{"compound": "InN", "space_group": "P42/mnm, no. 136", "method": "DFT-r2SCAN", "volume of the unit cell (8 atoms) [Å³]": 130.6}
{"compound": "HgSn3", "space_group": "P63/mmc", "method": "DFT-r2SCAN", "unit cell volume (Z = 2) [Å³]": 211.5}
{"compound": "NbO2", "space_group": "Fm-3m, no. 225", "method": "r2SCAN+SOC", "volume of the unit cell (12 atoms) [Å³]": 122.8}
{"compound": "Pt3CuZn4", "space_group": "Cmcm, no. 63", "method": "DFT-r2SCAN", "unit cell volume [Å³]": 444.7, "number of formula units Z": 4, "volume per atom [Å³]": 13.90}
{"compound": "Ba4Cu3", "space_group": "C2/m, no. 12", "method": "PET-OMat-S (machine-learned potential)", "unit cell volume [Å³]": 536.0, "number of atoms in the cell": 14, "volume per atom [Å³]": 38.28}
{"compound": "YZrAl3C4", "space_group": "P63mc", "method": "DFT-r2SCAN", "cell volume (18 atoms) [Å³]": 227.7, "volume per atom [Å³]": 12.65}
{"compound": "Ta2AuAl", "space_group": "I4/mmm, no. 139", "method": "DFT-r2SCAN", "cell volume V (8 atoms) [Å³]": 134.0, "volume per atom [Å³]": 16.75}
{"compound": "BaPb3Sb2O", "space_group": "I4mm, no. 107", "method": "DFT-PBEsol", "volume of the conventional unit cell (14 atoms) [Å³]": 408.2, "volume per atom [Å³]": 29.16}
{"compound": "CsKNa2Mg4P4", "space_group": "I4mm, no. 107", "method": "DFT-PBEsol", "conventional cell volume (24 atoms) [Å³]": 595.7}
{"compound": "YH3", "space_group": "P63/mmc, no. 194", "method": "r2SCAN+rVV10", "conventional cell volume (8 atoms) [Å³]": 76.24}
{"compound": "KCu4S3", "space_group": "P4/mmm, no. 123", "method": "PET-OMat-S (machine-learned potential)", "volume of the unit cell [Å³]": 140.7, "number of formula units Z": 1}
{"compound": "Ag2AlGaSTe3", "space_group": "P1, no. 1", "method": "DFT-HSE06", "cell volume [Å³]": 225.8, "number of formula units Z": 1}